HgSnAs2 (I-42d) was studied in G0W0@HSE06 with spin-orbit coupling, where its E_inv (G0W0, negative for inverted bands) equals -0.63 eV, its energy margin of the class assignment at the G0W0 level equals 0.10 eV and its lasting inversion energy from one-shot GW equals 0.00 eV.